Simulation summary

* PbMgTeO₆ (P-31c): r2SCAN hull distance 13 meV per atom, cohesive energy per atom 4.15 eV per atom, crystallographic density Dx 7.12 g cm⁻³, heat of formation with spin-orbit effects included -1.459 eV per atom
* Hf3ZrN (Pm-3m): HSE06 bulk modulus 150 GPa